DFT results

| Crystal | Symmetry | Method | Result |
|---|---|---|---|
| GaVI4 | P2/m, monoclinic | HSE | maximum absolute site-projected moment within V spheres 2.61 μ_B; maximum absolute site-projected moment within Ga spheres 0.28 μ_B; maximum absolute site-projected moment within I spheres 0.12 μ_B |
| SrCa2MnBr8 | P2/m | HSE | maximum absolute site-projected moment within Mn spheres 4.58 μ_B |